Simulation summary

formula & symmetry & functional & result \\
\hline
Rb3KW2S8 & P-3m1 & r²SCAN+rVV10 shifted to the HSE06 gap & refractive index at 589 nm (across c) 2.29; refractive index at 589 nm (along c) 2.33 \\
LiScBr4 & P2/m & r²SCAN+rVV10 shifted to the HSE06 gap & refractive index at 589 nm (at 30° from c) 1.96; refractive index at 589 nm (along b) 2.01; refractive index at 589 nm (at 29° from a) 2.07 \\